{"compound": "FeY2SbO7", "space_group": "Imma", "method": "r²SCAN+U", "total spin moment [μB per formula unit]": 0.00}
{"compound": "ZnMn2(BO3)2", "space_group": "P21212", "method": "r²SCAN+U", "total spin moment [μB/formula unit]": 0.00}
{"compound": "CdLu3", "space_group": "P6_3/mmc", "method": "r²SCAN", "net magnetic moment [μB per formula unit]": 0.51}
{"compound": "GaNiK2As2", "space_group": "Cmce", "method": "GGA-PBE", "magnetic moment [μB/formula unit]": 0.00}
{"compound": "AsCl2F", "space_group": "Pnma", "method": "r²SCAN", "magnetic moment [μB/formula unit]": 0.00}
{"compound": "Fe2Gd", "space_group": "Fd-3m", "method": "HSEsol", "remark": "not the ground state", "total magnetic moment [μB/formula unit]": 11.25}
{"compound": "BiYSrBaO6", "space_group": "F-43m", "method": "r²SCAN", "total spin moment [μB/formula unit]": 0.00}
{"compound": "Al3ZrSc12", "space_group": "P4/mmm", "method": "r²SCAN", "total magnetic moment [μB/formula unit]": 2.31}